Computed values

| crystal | symmetry | system | functional | result |
|---|---|---|---|---|
| Cd3MgTe4 | P-43m | - | r2SCAN+rVV10 | square root of the per-axis mean-square displacement (MSD) of Mg at 298 K 0.145 Å; square root of the per-axis mean-square displacement (MSD) of Cd at 298 K 0.154 Å; square root of the per-axis mean-square displacement (MSD) of Te at 298 K 0.132 Å |
| La2MgO4 | Cmce | (001) surface, ending in half a plane of O over O, from the bulk band edges | HSE06 | surface electron affinity (EA) 2.0 eV |